DFT results

Q: What does DFT-PBE give for tetragonal Sc2InN3 [I4/mmm]?
A: The cell volume (12 atoms) is 145.8 Å³.